Computed values

According to DFT-PBE, Ga1 Nb7 in Im-3m has a net moment of 0.00 μB/atom.
At the DFT-PBE level, Al3 Co2 Cu1 in C2/m (-3.6% biaxial strain in the (001) plane, other dimensions held) shows a net moment of 0.15 μB/atom.
According to DFT-r2SCAN, MgZnCl4 in I-4 has a net moment of 0.00 μB/atom.
At the DFT-r2SCAN level, Al1 Re1 Si5 W2 in I4mm shows a net moment of 0.00 μB/atom.
At the DFT-PBE level, tantalum monosulfide (TaS) in R-3m shows a net moment of 0.00 μB/atom.
According to DFT-r2SCAN, KVBr3 in Pnma has a net moment of 0.00 μB/atom.
At the DFT-PBE level, Sc10Al3Sn3 in P-62m shows a net moment of 0.00 μB/atom.
According to DFT-r2SCAN, Ac1 Ca1 Ni4 in P6₃mc has a net moment of 0.00 μB/atom.